[r²SCAN+rVV10] MgZnSi (F4̄3m): DOS within ~0.2 eV of EF = 0.138 states/eV per atom
[DFT (PBEsol)] BaPdGa, (110) thin film, ~10 Å thick, indexed on the ordered crystal's axes, outermost Ba replaced by Sr: DOS within ~0.2 eV of EF = 0.622 states/eV per atom
[rev-vdW-DF2] Zr₂ZnSi (Amm2), (010) face, 5.7 Å thin film: DOS within ~0.2 eV of EF = 1.082 states/eV per atom
[hybrid DFT (HSE06)] Mn2CoSn (F-43m), +1% biaxial strain in the (111) plane: DOS within ~0.2 eV of EF = 0.433 states/eV per atom, strain energy Es = 2.252 meV atom⁻¹, average in-plane stress (tensile positive) = 2.096 GPa
[rev-vdW-DF2] ordered Hf₀.₅Zr₁.₅Zn (P4mm): DOS within ~0.2 eV of EF = 1.044 states/eV per atom
[DFT (r2SCAN)] TaNb4Ga3 (I4/mcm), (101) surface, 11.3 Å film (remark: doubtful: the average over energy may be far from the value at the Fermi level itself, and can even change the other way): DOS within ~0.2 eV of EF = 0.819 states/eV per atom
[AM05] ordered Sb₁.₅P₀.₅As₂Al (R3m): DOS within ~0.2 eV of EF = 0.357 states/eV per atom
[r²SCAN+SOC] gallium(II) selenide (GaSe) (Fm3̄m): DOS within ~0.2 eV of EF = 0.411 states/eV per atom, average Fermi velocity = 9.695 10⁵ m/s